1. ScYSe3 (R3c, rhombohedral): r2SCAN+rVV10 shifted to the HSE06 gap calculated onset above band gap 0.18 eV, onset of direct absorption at 10 per μm 2.85 eV, direct absorption at 589 nm 0.00 per μm, efficiency of an ideal solar cell 0.5 μm thick by direct absorption 10.3 %
2. ordered Ga0.75Al0.25P (P-4m2, tetragonal), -0.75% equibiaxial strain in (001): r²SCAN volume 20.1 Å³ per atom
3. (N2H5)4(P4O12) (P-1): r2SCAN+rVV10 electron mass (at 10° from [1−10]) 0.58 m_e, electron mass (at 5° from [110]) 0.96 m_e, electron mass (at 11° from the normal to the ab plane) 1.3 m_e
4. alpha-quartz SiO2 (P3221), C on O's site next to Ga on Si's site: PBE0 (remark: C_O–Ga_Si(-3) may not be converged; C_O–Ga_Si can rearrange into a lower defect) transition level above valence band (-2/-3) 6.79 eV
5. Cs2NpO2Cl4 (C2/m): r2SCAN+rVV10 shifted to the HSE06 gap refractive index at 589 nm (at 44° from c) 1.72, refractive index at 589 nm (at 33° from a) 1.75, refractive index at 589 nm (along b) 1.76
6. Zn2Cu9Ca (I4_1/amd, tetragonal): r²SCAN interband ε2 (3 eV) 8.0, interband ε2 (5 eV) 4.1
7. Na2Ca4ZrNbSi4O17F (P21): r²SCAN calculated band gap 4.53 eV
8. GaN, Fe_Ga: r2SCAN with HSE06 band edges emission width at 300 K (electron capture at charge +1) 0.44 eV
9. ZnHoCsSe3 (Cmcm, orthorhombic): r2SCAN+rVV10 and r2SCAN electron Frohlich coupling 2.11, electron polaron binding 46 meV, electron polaron mass 0.93 m_e, hole Frohlich coupling 2.25, hole polaron binding 49 meV, hole polaron mass 1.1 m_e
10. NiWB2 (Pnma, orthorhombic): r²SCAN volume 9.1 Å³ per atom
11. HgCu2Cl4 (P-42m, tetragonal): r²SCAN distance to the next valence band 0.00 eV
12. Mg2BN2Br (P-6m2): r²SCAN volume 14.3 Å³ per atom